Sr₄AuN in I4₁/a by r²SCAN → formation energy -0.54 eV atom⁻¹
Zr₂Ni₃CuIn₂ in P3m1 by r²SCAN → real part of the dielectric function at 633 nm 13, ε″(633 nm) 16
CuCrO₄ in Pnma by r2SCAN+U+rVV10 → mean atomic volume 11.9 Å³/atom
Ni₂AsI in R3m, under an applied pressure of 1.5 GPa by r2SCAN+rVV10 → lattice parameter along the a axis 3.670 Å, c lattice constant 19.93 Å, mass density 6.840 g/cm3, avg. NN distance rNN 2.353 Å, minimum distance from As to its nearest neighbors 2.306 Å, maximum first-shell bond length around arsenic 2.307 Å